Calculated properties

Within DFT (PBEsol), Mg2CdZnS4 (space group P3m1) is found to have a cell volume V (8 atoms) of 177.8 Å³ and a volume per atom of 22.23 Å³.

Sc₅Ga₃ (space group #140) was studied in DFT (r2SCAN), where its volume of the conventional unit cell equals 666.2 Å³, its number of atoms in the cell equals 32 and its volume per atom equals 20.82 Å³.

CsRb₂K₃TeS₂Se₃ (space group #1) was studied in PET-MAD-S 1.6 (machine-learned potential), where its conventional cell volume equals 455.8 Å³ and its number of formula units Z equals 1.

WAu₅ (space group #65) was studied in EAM (force field) (remark: doubtful: it relaxed to a cell whose proportions differ from the given one's by over 8%), where its volume of the conventional unit cell (Z = 2) equals 207.8 Å³.

WTa2 (space group P-3m1) was studied in EAM (force field), where its unit cell volume (3 atoms) equals 51.61 Å³.

CuAl₅ (space group #47) was studied in hybrid DFT (HSE06), where its unit cell volume equals 93.21 Å³, its number of formula units Z equals 1 and its volume per atom equals 15.53 Å³.

GdScO₃ (space group #62) was studied in PBE+D3, where its unit cell volume equals 249.6 Å³, its number of atoms in the cell equals 20 and its volume per atom equals 12.48 Å³.

Within r2SCAN+D3(BJ), W₄Nb₃Mo (space group #8) is found to have a volume of the conventional unit cell of 260.7 Å³, a number of atoms in the cell of 16 and a volume per atom of 16.29 Å³.

Within DFT (r2SCAN), MnCu₄In (space group #216) is found to have a volume of the unit cell of 330.0 Å³ and a number of formula units Z of 4.

Within DFT (LDA), alpha-cristobalite AlPO₄ is found to have a unit cell volume (Z = 4) of 321.4 Å³.

Within PET-OMat-S (machine-learned potential), V₇W₂Mo₂ (space group #12) is found to have a unit cell volume (Z = 2) of 315.3 Å³.

RhPdAs (space group #189) was studied in DFT (PBEsol), where its unit cell volume equals 130.9 Å³, its number of formula units Z equals 3 and its volume per atom equals 14.55 Å³.

Within r2SCAN+rVV10, MoWTe₄ (space group #12) is found to have a volume of the conventional unit cell of 616.7 Å³ and a number of formula units Z of 4.

Zr₂CN (space group #74) was studied in PET-MAD-S 1.6 (machine-learned potential), where its unit cell volume (Z = 8) equals 403.1 Å³.

Mg₄ZnTe₅ (space group #160) was studied in vdW-DF2, where its volume of the conventional unit cell (hexagonal axes) equals 1075 Å³ and its number of atoms in the cell equals 30.

AuSe (space group #12) was studied in BEEF-vdW, where its conventional cell volume (8 atoms) equals 216.3 Å³.

InGa3O6 (space group R3) was studied in SevenNet-l3i5 (machine-learned potential), where its volume of the conventional unit cell (hexagonal axes) equals 324.3 Å³ and its number of formula units Z equals 3.

Within hybrid DFT (HSE06), RuCu₂Al₂ (space group #8) is found to have a conventional cell volume (Z = 2) of 131.2 Å³.

Within r2SCAN+rVV10, LiTaNb₂O₈ (space group #2) is found to have a unit cell volume of 542.6 Å³ and a number of formula units Z of 4.

TaVP (space group Pnma) was studied in DFT (PBEsol), where its conventional cell volume (Z = 4) equals 163.0 Å³.

Within hybrid DFT (HSE06), Hg₃In₂Se₆ (space group #5) is found to have a unit cell volume of 646.1 Å³ and a number of atoms in the cell of 22.

Within DFT (PBEsol), WNi₄ (space group #87) is found to have a volume of the conventional unit cell (Z = 2) of 112.7 Å³.

KAlMo₂O₈ (space group #164) was studied in PET-OMat-S (machine-learned potential), where its unit cell volume equals 199.8 Å³ and its number of formula units Z equals 1.

Cd₂Hg₂SeS₂Te (space group #6) was studied in N12, where its unit cell volume equals 227.8 Å³, its number of formula units Z equals 1 and its volume per atom equals 28.47 Å³.